DFT results

HSE06 hybrid DFT run on BeAl₂SiN₄ (I4̄) finished: unit cell volume (16 atoms) = 149.0 Å³
r2SCAN meta-GGA run on Ti₄Pt₄In₂BiSb (I4̄) finished: unit cell volume = 483.3 Å³, number of formula units Z = 2
SevenNet-0 (machine-learned potential) run on BaSr₂Zr₃O₉ (P4/mmm) finished: unit cell volume (Z = 1) = 224.9 Å³
MACE-MPA-0 (machine-learned potential) run on MgCd₃Zn₂O₆ (P3m1) finished: conventional cell volume = 140.9 Å³, number of formula units Z = 1
MACE-MPA-0 (machine-learned potential) run on LuInGa2O6 (Cm) finished: conventional cell volume = 258.7 Å³, number of atoms in the cell = 20
r2SCAN meta-GGA run on ZnHg4Se2Te3 (I-4m2) finished: unit cell volume = 634.9 Å³, number of formula units Z = 2, volume per atom = 31.74 Å³
r2SCAN meta-GGA run on Sc₂(CN₂)₃ (C2/m) finished: unit cell volume (Z = 2) = 301.6 Å³
r²SCAN+D3(BJ) run on Xe (P6₃/mmc) finished: volume of the unit cell = 122.7 Å³, number of atoms in the cell = 2
CHGNet 0.3.0 (machine-learned potential) run on BaMnWSnO6 (F-43m) finished: volume of the conventional unit cell = 561.0 Å³, number of formula units Z = 4, volume per atom = 14.03 Å³
GGA-PBE run on Al5NP4 (Imm2) finished: unit cell volume = 367.1 Å³, number of atoms in the cell = 20
r2SCAN meta-GGA run on Ti₃Sn (Pm3̄n) finished: unit cell volume = 142.8 Å³, number of atoms in the cell = 8
GGA-PBEsol run on Nb2AsP (Cm) finished: cell volume = 392.0 Å³, number of atoms in the cell = 24, volume per atom = 16.33 Å³
GGA-PBEsol run on Pt₂Ge₂TeS (P2₁) finished: volume of the unit cell (12 atoms) = 224.4 Å³
r²SCAN+rVV10 run on Li₂Ce₄N₄S₃ (I4/mmm) finished: unit-cell volume = 437.8 Å³, number of atoms in the cell = 26
HSE06 hybrid DFT run on In₂AsPO₆ (R3m) finished: unit cell volume (hexagonal axes, Z = 3) = 466.1 Å³
TM run on Al₂NP (R3m) finished: cell volume (hexagonal axes, 12 atoms) = 178.1 Å³
r2SCAN meta-GGA run on YPd₄Sn₆ (I4̄2m) finished: volume of the unit cell = 496.5 Å³, number of formula units Z = 2, volume per atom = 22.57 Å³
GFN1-xTB (tight binding) run on CSi₃ (R3m) finished: conventional cell volume (hexagonal axes) = 195.2 Å³, number of formula units Z = 3, volume per atom = 16.27 Å³
GGA-PBEsol run on AlIn₄P₂Sb₃ (Cm) finished: unit-cell volume = 588.5 Å³, number of formula units Z = 2, volume per atom = 29.43 Å³
GGA-PBEsol run on KBeSb (P6̄m2) finished: cell volume V = 80.43 Å³, number of atoms in the cell = 3
PET-OMat-S (machine-learned potential) run on HfNb₂O₆ (C222) finished: unit cell volume (18 atoms) = 440.3 Å³
GGA-PBEsol run on Cd₆ZnSe₃Te₄ (R3m) finished: cell volume V (hexagonal axes, 42 atoms) = 1285 Å³
DFT-LDA run on Ge₂In₂STe₄ (Cm) finished: unit-cell volume (18 atoms) = 485.5 Å³, volume per atom = 26.97 Å³
r2SCAN meta-GGA run on Ag₃PuI₂F₆ (C2/m) finished: unit cell volume = 520.6 Å³, number of atoms in the cell = 24
r²SCAN+rVV10 run on K₄Zn₃In₂Sb₃ (P3m1) finished: volume of the unit cell = 385.0 Å³, number of formula units Z = 1
PET-MAD-S 1.6 (machine-learned potential) run on CdHgMg₂Se₄ (Pmm2) finished: conventional cell volume = 222.0 Å³, number of formula units Z = 1
r2SCAN meta-GGA run on RuAs₄ (P1̄) finished: cell volume V = 285.7 Å³, number of atoms in the cell = 15
GGA-PBE run on Ni2Pd4Ge2Si (Pm) finished: unit cell volume (9 atoms) = 128.5 Å³
HSE06 hybrid DFT run on Bi₂O₂Te (I4/mmm) finished: cell volume V = 200.8 Å³, number of atoms in the cell = 10
LAK run on Cs₂KIrBr₆ (Fm3̄m) finished: unit cell volume (Z = 4) = 1415 Å³
HSE06 hybrid DFT run on 6H-SiC finished: volume of the conventional unit cell = 123.2 Å³, number of formula units Z = 6
PET-MAD-S 1.6 (machine-learned potential) run on rock-salt AgBr (Fm-3m) finished: unit cell volume (Z = 4) = 194.6 Å³